Q: What does r2SCAN+rVV10 give for Cs2AgGdCl6 (space group Fm-3m)?
A: The VBM-referenced center of mass of the occupied Gd 4f partial DOS is -3.93 eV, the 3p-projected electron count per Cl site in the occupied bands is 5.6 and the VBM-referenced center of mass of the occupied Cl 3p partial DOS is -2.35 eV.

Q: What does r2SCAN+rVV10 give for CaCdSnCl<sub>6</sub> (space group P-31c, #163)?
A: The VBM-referenced center of mass of the occupied Cl 3p partial DOS is -2.41 eV.

Task: estimate the r2SCAN+rVV10 result for CsSnSeS<sub>2</sub> (space group P-1, #2).
Answer: VBM-referenced center of mass of the occupied Se 4p partial DOS -2.26 eV, 3p-projected electron count per S site in the occupied bands 4.8 and VBM-referenced center of mass of the occupied S 3p partial DOS -1.80 eV

Task: estimate the r2SCAN+rVV10 result for BaPb<sub>5</sub>Te<sub>6</sub> (space group C2/m, #12).
Answer: VBM-referenced center of mass of the occupied Te 5s partial DOS -10.26 eV, 5p-projected electron count per Te site in the occupied bands 4.6 and VBM-referenced center of mass of the occupied Te 5p partial DOS -1.60 eV

Q: What does r2SCAN+rVV10 give for CsSnI<sub>3</sub> (space group Pnma, #62)?
A: The VBM-referenced center of mass of the occupied I 5p partial DOS is -2.78 eV.

Task: estimate the r2SCAN+rVV10 result for LiScTeSe (space group P3m1).
Answer: VBM-referenced center of mass of the occupied Se 4p partial DOS -2.61 eV

Q: What does r2SCAN+rVV10 give for Tl<sub>3</sub>SeI (space group P6<sub>3</sub>/mmc, #194)?
A: The VBM-referenced center of mass of the occupied I 5p partial DOS is -1.94 eV.

Task: estimate the DFT-r2SCAN result for Cu2InGaS4 (space group I-42m).
Answer: VBM-referenced center of mass of the occupied Ga 4s partial DOS -8.62 eV, 4p-projected electron count per Ga site in the occupied bands 1.7, 3p-projected electron count per S site in the occupied bands 4.7 and VBM-referenced center of mass of the occupied S 3p partial DOS -4.23 eV

Task: estimate the r2SCAN+rVV10 result for Sn<sub>2</sub>SeS<sub>3</sub> (space group Pm, #6).
Answer: VBM-referenced center of mass of the occupied S 3p partial DOS -2.18 eV

Q: What does r2SCAN+rVV10 give for CsRb2YBr6 (space group P21/c)?
A: The VBM-referenced center of mass of the occupied Br 4p partial DOS is -0.89 eV.

Task: estimate the r2SCAN+rVV10 result for Ba<sub>2</sub>Si<sub>2</sub>Te<sub>5</sub> (space group Pna2<sub>1</sub>, #33).
Answer: VBM-referenced center of mass of the occupied Te 5p partial DOS -1.99 eV

Q: What does r2SCAN+rVV10 give for Rb<sub>3</sub>GdI<sub>6</sub> (space group C2, #5)?
A: The VBM-referenced center of mass of the occupied I 5p partial DOS is -0.80 eV.

Q: What does DFT-r2SCAN give for LuMg<sub>2</sub>Cr<sub>3</sub>S<sub>8</sub> (space group R-3m, #166)?
A: The VBM-referenced center of mass of the occupied S 3p partial DOS is -2.45 eV.

Q: What does r2SCAN+U+rVV10 give for PuTiCl<sub>6</sub> (space group C2/m, #12)?
A: The VBM-referenced center of mass of the occupied Cl 3p partial DOS is -3.65 eV.

Task: estimate the r2SCAN+rVV10 result for Cs<sub>2</sub>Ce<sub>2</sub>SnS<sub>6</sub> (space group C2/m, #12).
Answer: VBM-referenced center of mass of the occupied Sn 5s partial DOS -4.77 eV, 5p-projected electron count per Sn site in the occupied bands 1.6, 3p-projected electron count per S site in the occupied bands 4.7 and VBM-referenced center of mass of the occupied S 3p partial DOS -2.18 eV

Task: estimate the r2SCAN+U+rVV10 result for NaPbMnBr<sub>5</sub> (space group C2/c, #15).
Answer: VBM-referenced center of mass of the occupied Br 4p partial DOS -1.86 eV

Q: What does r2SCAN+rVV10 give for K<sub>2</sub>GaSb<sub>2</sub> (space group Pnma, #62)?
A: The VBM-referenced center of mass of the occupied Sb 5s partial DOS is -8.40 eV, the 5p-projected electron count per Sb site in the occupied bands is 3.8 and the VBM-referenced center of mass of the occupied Sb 5p partial DOS is -1.54 eV.

Task: estimate the r2SCAN+rVV10 result for PaBrCl<sub>3</sub> (space group C2/m, #12).
Answer: VBM-referenced center of mass of the occupied Cl 3p partial DOS -3.99 eV

Q: What does r2SCAN+rVV10 give for RbNa<sub>2</sub>InBr<sub>4</sub> (space group P2/m, #10)?
A: The VBM-referenced center of mass of the occupied Br 4p partial DOS is -2.10 eV.

Q: What does r2SCAN+rVV10 give for Ba<sub>2</sub>AlCrTe<sub>5</sub> (space group Cmc2<sub>1</sub>, #36)?
A: The VBM-referenced center of mass of the occupied Te 5s partial DOS is -10.65 eV, the 5p-projected electron count per Te site in the occupied bands is 4.8 and the VBM-referenced center of mass of the occupied Te 5p partial DOS is -2.16 eV.

Task: estimate the r2SCAN+rVV10 result for KLaIn2Br6 (space group R3).
Answer: VBM-referenced center of mass of the occupied In 5s partial DOS -2.12 eV, 5p-projected electron count per In site in the occupied bands 0.8, 4p-projected electron count per Br site in the occupied bands 5.4 and VBM-referenced center of mass of the occupied Br 4p partial DOS -2.12 eV

Task: estimate the r2SCAN+rVV10 result for Tl<sub>3</sub>Sm<sub>2</sub>HoTe<sub>6</sub> (space group C2/m, #12).
Answer: VBM-referenced center of mass of the occupied Te 5s partial DOS -11.23 eV, 5p-projected electron count per Te site in the occupied bands 4.5 and VBM-referenced center of mass of the occupied Te 5p partial DOS -2.70 eV